Calculated properties

CaAu2Sn3 (C2/m) by r²SCAN -> interband part of Im ε(ω) at a photon energy of 3 eV 14, interband part of Im ε(ω) at a photon energy of 5 eV 4.8
Co4IrNiAl6 (P4mm) by HISS -> density of states within about 0.4 eV of the Fermi energy 0.274 states/eV per atom, electron spin polarization in an energy window around E_F -11.97 %, largest local spin magnetic moment μ_spin 1.337 μB
C6H18Si2Po (C2/c) by r2SCAN+rVV10 -> volume 10.9 Å^3/atom
Cu2VS4 (P-42m), +1.6% (001) biaxial strain by HSE06+D3(BJ) -> wavenumber of the lowest-lying optical phonon at the Brillouin zone centre (negative if imaginary) 73.37 1/cm
rutile ZnF2 (P42/mnm) by r²SCAN -> computed electronic band gap 4.28 eV [experimental value: band gap 7.0 eV]
Te (R-3) by r2SCAN+rVV10 shifted to the HSE06 gap -> RI at 589 nm (polarization ⊥ c) 5.18, index of refraction for c-polarized light (589 nm) 4.17 [experimental value: Te (P3121): refractive index 4.86 (single crystal, at 5300 nm, in the basal plane, 293 K), refractive index 6.2483 (at 10600 nm, along c)]
BaPdInGe2 (I4mm) by r²SCAN -> average interband contribution to Im(ε) in the 800–2500 nm range 52
Hf2Sn (Cmmm) by HSEsol -> wavenumber of the lowest-lying optical phonon at the Brillouin zone centre (negative if imaginary) 91.43 1/cm
ordered AlP0.8Sb0.2 (I-4) by v2-sregTM -> direction-averaged hole mass m_h (harmonic mean) 0.362 mₑ
MgGeTeO6 (P-31c), Mg vacancy, in equilibrium with the phases into which the crystal would decompose by r2SCAN with HSE06 band edges -> formation energy ΔE_f with the Fermi level at the center of the bandgap 4.08 eV
Sc6ZrSn (P4/mmm) by r²SCAN -> per-atom electron population of the occupied Sn(5p) states 3.4, occupied Sn 5p band center relative to the Fermi level -2.50 eV
Si2CGe (P-4m2), -1% uniaxial strain along [100] by r²SCAN (remark: without LO-TO splitting) -> highest phonon wavenumber at q = 0 (without LO–TO splitting) 668 1/cm
CdRhF6 (R-3), lattice fixed to that of HgRhF6 by mBEEF -> net magnetic moment μ 0.12 Bohr magnetons per atom
ordered Sr1.5Ca0.5MnO4 (P4mm) by r2SCAN+U -> single-crystal elastic constant C11 276 GPa, single-crystal elastic constant C12 76.7 GPa, single-crystal elastic constant C13 78.5 GPa, single-crystal elastic constant C33 258 GPa, single-crystal elastic constant C44 74.2 GPa, single-crystal elastic constant C66 98.9 GPa
Al2GeSe (I-42d), -1.6% biaxial strain in the (001) plane by LDA -> direction-averaged hole mass m_h (harmonic mean) 0.464 mₑ
Rb3HfF7 (Cm) by r2SCAN+SOC -> spin-orbit-induced spin splitting in the valence band 9 meV, spin splitting of the conduction band 0.00 meV
ordered Hf0.5Zr0.5O2 (Pc), substitutional magnesium impurity at the hafnium site neighboring a substitutional aluminum impurity at the hafnium site (MgHf–AlHf), ordered mixed crystal by r²SCAN (remark: the host may rearrange around Al_Hf–Mg_Hf(-1)) -> metastable (-1/-2) CTL above the VBM 1.04 eV
Hf6FeRu5 (Immm) by r²SCAN -> DOS at E_F with SOC 0.21 per eV per atom, cohesive energy E_c including the spin-orbit interaction 6.68 eV per atom
ordered Mg0.25Hg0.75Te (P-43m) by r2SCAN+rVV10 -> compression modulus 42 GPa
Ni0.61Si0.33Ta0.06 metallic glass by r²SCAN (remark: a learned potential made the glass; some cells are partly ordered; this method failed its lab check) -> κ_total(100 K) 1.82 W/mK, κ_total(150 K) 2.60 W/mK, κ_total(200 K) 3.31 W/mK, κ_total(250 K) 4.00 W/mK, κ_total(400 K) 6.00 W/mK, κ_total(500 K) 7.33 W/mK
FePt3 (I4/mmm) by r²SCAN -> DOS at E_F with SOC 0.73 per eV per atom, cohesive energy E_c including the spin-orbit interaction 5.25 eV per atom
Pd(PO4)(OH) (P-1) by r2SCAN+SOC -> spin-orbit-induced spin splitting in the valence band 0.00 meV, valence-band linear Rashba/Dresselhaus spin-splitting coefficient 0.00 eV Å, spin splitting of the conduction band 0.00 meV, SOC-induced spin-splitting parameter α (conduction band) 0.00 eV Å
V2Se3 (P1) by HSE -> computed direct band gap 1.09 eV
SrNiAgGa (R3m) by r²SCAN -> density of states within about 0.2 eV of the Fermi energy 0.528 states/eV per atom, average Fermi velocity 6.043 10⁵ m/s